Computed values

r2SCAN+rVV10 gives Cmcm LaRh(010) on Fm-3m CaF2(111) (remark: this method failed a lab check: work of separation) a work of separation of 0.458 J/m².
r2SCAN+rVV10 gives Fm-3m PbS(110) on Pnma YAlO3(100) a work of separation of 0.70 J/m², a shortest distance across of 2.39 Å and an interface dipole of -0.12 eV.
r2SCAN+rVV10 predicts that P42/mnm IrO2(110) on I-42m Cu2CdSnTe4(001) (remark: this method failed a lab check: work of separation) has a work of separation of 0.970 J/m².
r2SCAN+rVV10 predicts that Zn₃Mo₂O₉ (102̄) (P2₁/m) with a SrGeO₃ (101̄) (C2/c) overlayer, lattice match 2 has a work of separation of 0.725 J/m², a shortest distance across of 1.89 Å and an interface dipole of -0.192 eV.
r2SCAN+rVV10 predicts that Ta₃N₅ (001) (Cmcm) with a Bi₂In₄S₉ (101) (P2₁/m) overlayer has a work of separation of 1.04 J/m², a shortest distance across of 2.53 Å and an interface dipole of -0.20 eV.
r2SCAN+rVV10 gives Pnma HfSi(001) on Fm-3m CaF2(111) (remark: this method failed a lab check: work of separation) a work of separation of 1.04 J/m².
r2SCAN+rVV10 predicts that YNiSb (100) (F4̄3m) with a Te₂SO₇ (010) (Pmn2₁) overlayer has a work of separation of 0.53 J/m², a shortest distance across of 2.30 Å and an interface dipole of 1.07 eV.
r2SCAN+rVV10 gives Mo₂B (001) (I4/mcm) with a ZrIr₃ (100) (Pm3̄m) overlayer a work of separation of 6.83 J/m², a shortest distance across of 2.57 Å and a contact potential of 0.18 eV.